Calculated properties

cubic perovskite thallium manganese chloride (Pm-3m)
functional: PBE
Mn spin moment: 4.26 μB
observed: TlMnCl3 (phase not stated): ordered moment 4.7 μB (for Mn, 77 K)